Computed values

[r2SCAN+rVV10] nickel thiogallate (P-3m1): sliding barrier ΔE_slide = 1.50 meV/Å^2, interlayer slip barrier (harder-to-shear interface if there are two) = 1.50 meV/Å^2
[r2SCAN+rVV10] GdSbTe3 (R3m): sliding barrier ΔE_slide = 3.67 meV/Å^2, interlayer slip barrier (harder-to-shear interface if there are two) = 3.67 meV/Å^2
[optB86b-vdW] boron monosulfide (P63/mmc): sliding barrier ΔE_slide = 1.39 meV/Å^2, interlayer slip barrier (harder-to-shear interface if there are two) = 1.39 meV/Å^2
[r2SCAN+D4] CdI2-type silicon(IV) sulfide (P-3m1): sliding barrier ΔE_slide = 1.36 meV/Å^2, interlayer slip barrier (harder-to-shear interface if there are two) = 1.36 meV/Å^2
[rev-vdW-DF2] BiSiS3 (R-3): sliding barrier ΔE_slide = 1.21 meV/Å^2, interlayer slip barrier (harder-to-shear interface if there are two) = 1.21 meV/Å^2
[r2SCAN+rVV10] RbWOBr4 (C2): sliding barrier ΔE_slide = 4.70 meV/Å^2, interlayer slip barrier (harder-to-shear interface if there are two) = 4.70 meV/Å^2
[rev-vdW-DF2] Bi2S3 (P-3c1): sliding barrier ΔE_slide = 0.59 meV/Å^2, interlayer slip barrier (harder-to-shear interface if there are two) = 0.59 meV/Å^2
[r2SCAN+rVV10] Nb4Mo10P7S14 (P63): sliding barrier ΔE_slide = 1.84 meV/Å^2, interlayer slip barrier (harder-to-shear interface if there are two) = 1.84 meV/Å^2